Calculated properties

Q: What does LDA give for K2CaCdBi2 (space group P-4m2)?
A: The unit cell volume is 201.3 Å³, the number of atoms in the cell is 6 and the volume per atom is 33.54 Å³.